Calculated properties

KCsTeO3 (P-3m1) by r2SCAN → calculated least direct gap with spin-orbit coupling 3.99 eV
1T-SnS2 by r2SCAN+rVV10 → calculated least direct gap with spin-orbit coupling 2.21 eV [lab value: smallest direct gap = 2.88 eV (CdI2 type (C6), direct transition, optical absorption)]
TlRuO4Cl (C2/m) by r2SCAN+rVV10 → calculated least direct gap with spin-orbit coupling 0.90 eV
ZnCaSbH (P3m1) by r2SCAN → calculated least direct gap with spin-orbit coupling 1.85 eV
LiTlSiF6 (P312) by r2SCAN → calculated least direct gap with spin-orbit coupling 5.50 eV
ZnRb4Sb2 (R-3m) by r2SCAN+rVV10 → calculated least direct gap with spin-orbit coupling 1.08 eV
Ga5Ac3PbO14 (P321) by r2SCAN → calculated least direct gap with spin-orbit coupling 3.08 eV
CeRb2I4Br2 (C2/m) by r2SCAN+rVV10 → calculated least direct gap with spin-orbit coupling 0.87 eV